At the DFT-r2SCAN level, CoCaF₅ [C2/m, No. 12] (remark: doubtful) shows a harmonic average of the effective mass of holes over crystal directions of 8.277 mₑ.
According to AK13, AuAgRb₂C₄ [P4̄m2, No. 115] (superlattice, 2/2 stacking) (remark: doubtful) has a harmonic average of the effective mass of holes over crystal directions of 0.933 mₑ.
According to DFT (LDA), WSnO₅ [C2, No. 5] (remark: doubtful) has a harmonic average of the effective mass of holes over crystal directions of 3.020 mₑ.
At the DFT-HSE06 level, Ca₂OF₂ [P3̄m1, No. 164] (remark: doubtful) shows a harmonic average of the effective mass of holes over crystal directions of 2.375 mₑ.